{"compound": "hexagonal BiTaSe2", "space_group": "P-6m2, #187", "method": "r²SCAN+rVV10", "cell volume V [Å³]": 95.64, "number of atoms in the cell": 4}
{"compound": "triclinic UHBr6", "space_group": "P-1, #2", "method": "r²SCAN+rVV10", "unit cell volume (8 atoms) [Å³]": 245.1}
{"compound": "tetragonal Nb2O5", "space_group": "I4/mmm, #139", "method": "SevenNet-0 (machine-learned potential)", "volume of the conventional unit cell [Å³]": 275.6, "number of formula units Z": 2}
{"compound": "tetragonal CaPt3P", "space_group": "I4mm, #107", "method": "r²SCAN+SOC", "cell volume (10 atoms) [Å³]": 173.5}
{"compound": "α-Mg3As2", "method": "r²SCAN", "volume of the unit cell (Z = 16) [Å³]": 1890}
{"compound": "ZrPt2Zn", "space_group": "Fm-3m", "method": "rSCAN", "cell volume V (16 atoms) [Å³]": 264.8}
{"compound": "CuTiGe", "space_group": "I4/mmm", "method": "PET-OMat-S (machine-learned potential)", "unit cell volume [Å³]": 176.9, "number of formula units Z": 4, "volume per atom [Å³]": 14.74}
{"compound": "breithauptite (NiSb)", "space_group": "P63/mmc", "method": "r²SCAN", "volume of the unit cell (4 atoms) [Å³]": 68.49}